Crystal; Space group; System; Theory; Result
HfTe3O8; Ia-3; Te 3d core level, reference: NiTe2, in space group 164; r2SCAN; "binding energy from the valence band top 574.57 eV; binding energy shift 1.95 eV; initial state part of the shift -0.17 eV; screening part of the shift 2.12 eV"
SnCu2BaS4; P3121; S 2p3/2 core level; HSE06; binding energy from the valence band top 160.94 eV
SrBi2Ta2O9; I4/mmm; Ta 4f core level, reference: tantalum, in space group 229; r2SCAN; "binding energy from the valence band top 23.45 eV; binding energy shift 1.85 eV; initial state part of the shift 0.05 eV; screening part of the shift 1.80 eV"
AgAlO2; P63/mmc; O 1s core level, reference: IrO2, in space group 136; r2SCAN; "binding energy from the valence band top 529.26 eV; binding energy shift -0.74 eV; initial state part of the shift -2.51 eV; screening part of the shift 1.77 eV"
WAlO4; C2/m; Al 2p3/2 core level; r²SCAN+U; binding energy from the valence band top 74.03 eV
wurtz-stannite MgCu2SiS4; -; Si 2p3/2 core level; HSE06; binding energy from the valence band top 100.61 eV
BaZr4P6O24; R-3; Zr 3d core level, reference: zirconium, in space group 194; r2SCAN; "binding energy from the valence band top 180.32 eV; binding energy shift 1.52 eV; initial state part of the shift -1.16 eV; screening part of the shift 2.68 eV"
TaAg3S4; P-43m; Ta 4f7/2 core level; HSE06; binding energy from the valence band top 23.47 eV
pyrochlore Nb2Ca2O7; -; O 1s core level; HSE06; binding energy from the valence band top 527.44 eV
β-TaLi3O4; -; Ta 4f core level, reference: tantalum, in space group 229; r2SCAN; "binding energy from the valence band top 23.14 eV; binding energy shift 1.54 eV; initial state part of the shift -0.65 eV; screening part of the shift 2.19 eV"
orthorhombic LaTiO3; Pnma; Ti 2p3/2 core level; HSE06; binding energy from the valence band top 453.86 eV
AlGaAg2O4; P-3m1; Al 2p3/2 core level; HSE06; binding energy from the valence band top 71.96 eV
La2NiO4; Cmce; O 1s core level; r²SCAN+U; binding energy from the valence band top 528.62 eV
VMg2O3; P-3m1; Mg 2p3/2 core level; HSE06; binding energy from the valence band top 50.08 eV
Al8SbAs7; F-43m; As 3d5/2 core level; HSE06; binding energy from the valence band top 39.75 eV
ZrHfO4; P21; O 1s core level; HSE06; binding energy from the valence band top 526.54 eV
yttrium aluminum garnet (Al5Y3O12); -; O 1s core level, reference: IrO2, in space group 136; r2SCAN; "binding energy from the valence band top 528.08 eV; binding energy shift -1.92 eV; initial state part of the shift -4.27 eV; screening part of the shift 2.35 eV"
Ag2ZnSnS4; I-42m; Ag 3d core level, reference: silver, in space group 225; r2SCAN; "binding energy from the valence band top 367.41 eV; binding energy shift -0.89 eV; initial state part of the shift -1.80 eV; screening part of the shift 0.91 eV"
palmierite-type Ba3Nb2O8; R-3m; Nb 3d core level, reference: niobium, in space group 229; r2SCAN; "binding energy from the valence band top 203.43 eV; binding energy shift 1.13 eV; initial state part of the shift -1.18 eV; screening part of the shift 2.31 eV"
Al3GaP4; P-43m; Ga 2p core level, reference: gallium, in space group 64; r2SCAN; "binding energy from the valence band top 1116.19 eV; binding energy shift -0.21 eV; initial state part of the shift -0.94 eV; screening part of the shift 0.73 eV"
AlScN2; Pmc21; Sc 2p3/2 core level; HSE06; binding energy from the valence band top 397.30 eV
defect chalcopyrite In2CdTe4; I-4; In 3d5/2 core level; HSE06; binding energy from the valence band top 441.47 eV
Ag3PS4; Pmn21; P 2p core level, reference: CoP, in space group 62; r2SCAN; "binding energy from the valence band top 131.41 eV; binding energy shift 1.91 eV; initial state part of the shift 1.05 eV; screening part of the shift 0.86 eV"
Sc2Se3; Fddd; Se 3d core level, reference: 2H-NbSe2, in space group 194; r2SCAN; "binding energy from the valence band top 53.05 eV; binding energy shift -0.05 eV; initial state part of the shift -0.72 eV; screening part of the shift 0.67 eV"
monoclinic Cu2GeS3; Cc; S 2p core level, reference: 2H-TaS2, in space group 194; r2SCAN; "binding energy from the valence band top 162.52 eV; binding energy shift 1.71 eV; initial state part of the shift 1.39 eV; screening part of the shift 0.33 eV"
Zn7MgO8; Cm; O 1s core level, reference: IrO2, in space group 136; r2SCAN; "binding energy from the valence band top 528.90 eV; binding energy shift -1.10 eV; initial state part of the shift -2.67 eV; screening part of the shift 1.57 eV"
SnHfO4; I-4m2; Hf 4f core level, reference: hafnium, in space group 194; r2SCAN; "binding energy from the valence band top 13.91 eV; binding energy shift -0.29 eV; initial state part of the shift -2.41 eV; screening part of the shift 2.12 eV"